Computed values

Within r2SCAN+rVV10, BaPd2Bi2 (I4/mmm) is found to have a states at the Fermi level per eV per atom of its element (Ba 5d) of 0.39, a states at the Fermi level per eV per atom of its element (Pd 4d) of 0.26, a states at the Fermi level per eV per atom of its element (Bi 6s) of 0.035 and a states at the Fermi level per eV per atom of its element (Bi 6p) of 0.41.

Within r2SCAN with HSE06 band edges, a B atom occupying a Si lattice site (B_Si) in orthorhombic distrontium silicide (at the defect's most favorable μ limit) is found to have a formation energy with Fermi level at valence band top (charge +3) of 1.61 eV, a formation energy with Fermi level at valence band top (charge +2) of 1.33 eV, a formation energy with Fermi level at valence band top (charge +1) of 1.90 eV, a formation energy with Fermi level at valence band top (charge 0) of 2.25 eV and a formation energy with Fermi level at valence band top (charge -1) of 2.95 eV.

YInSe3 (R3m) was studied in r2SCAN+rVV10 shifted to the HSE06 gap, where its computed onset above band gap equals 0.24 eV, its onset of direct absorption at 10 per μm equals 3.07 eV, its direct absorption at 589 nm equals 3.0 per μm and its efficiency of an ideal solar cell 0.5 μm thick by direct absorption equals 25.2 %.

Within HSE06, the (110) tetragonal barium metatitanate surface (terminated by half a plane of O over BaTiO, from the bulk band edges) is found to have a surface electron affinity of 3.4 eV. In experiments on BaTiO3 (P4mm), the surface electron affinity is 3.82 eV.

A substitutionally disordered alloy of Al1.792In0.208O3 (R-3c) was studied in r2SCAN, where its volume equals 9 Å³ per atom.

Within r2SCAN, a F atom occupying an O lattice site (F_O) (site 8 of 9) in aluminum(III) oxide (Pm) (1/18 substitution) is found to have a lattice constant a of 7.525 Å, a lattice constant b of 2.976 Å, a lattice constant c of 7.874 Å, a mean distance from the doped site to its 3 nearest neighbours of 2.023 Å and a change in volume per atom of 6.026 %.

Within r2SCAN, the (10-10) Sc6FeAs2 surface (P-62m) is found to have an adsorption energy of whole H2 in r2SCAN of -0.15 eV.

Mg4Sc5Ni (P4/mmm) (+1% uniaxial strain along [001]) was studied in LDA, where its density of states within about 0.2 eV of the Fermi level equals 1.031 states/eV per atom, its energy relative to the unstrained cell equals 0.215 meV/atom and its uniaxial stress, positive in tension equals 0.335 GPa.

RbAcRhO3 (C2/m) was studied in r2SCAN, where its formation energy equals -2.1 eV per atom.

Within DD-RSH-CAM, a Si atom occupying an Al lattice site (Si_Al) in Mg2Al2Se5 (P-3m1) is found to have a transition level above valence band (+1/-1) of 1.61 eV and a transition level below conduction band (+1/-1) of 1.09 eV.

A Ni atom occupying a Zn lattice site (Ni_Zn) in HgZnS2 (Pmn2_1) was studied in r2SCAN with HSE06 band edges (remark: further charges may be stable), where its unpaired electrons (charge +1) equals 3 and its unpaired electrons (charge 0) equals 2.

Within evGW0@r2SCAN, GaBPAs (R3m) ((0001) in-plane biaxial strain of +1.2%) is found to have a computed band gap of 1.6 eV.

Within r2SCAN, Cs2K3NpO6 (C2/m) is found to have a mean Bader basin volume (Cs) of 34.5 Å³, a mean Bader basin volume (K) of 21.5 Å³, a mean Bader basin volume (Np) of 13.4 Å³ and a mean Bader basin volume (O) of 17.6 Å³.

Ti2Ge (I4/mcm) was studied in r2SCAN, where its interband ε2 (0.5 eV) equals 38, its interband ε2 (0.75 eV) equals 35, its interband ε2 (1 eV) equals 32, its interband ε2 (1.25 eV) equals 26, its interband ε2 (1.5 eV) equals 22 and its interband ε2 (2 eV) equals 22.

Within r2SCAN, pseudobrookite Sc2TiO5 is found to have a density of 3.62 g/cm³ and a cohesive energy of 7.02 eV/atom.

MgGaTlSe2Te2 (C2) was studied in r2SCAN+rVV10, where its hole mass (harmonic mean over directions) equals 0.176 m_e.